DFT results

compound, space group, theory, "orbital moments (spins along c, Ir) [μB]", "orbital moments (spins along a, Ir) [μB]"
Sc4CoIr2Zn, R-3m, r²SCAN + SOC, 0.024, 0.025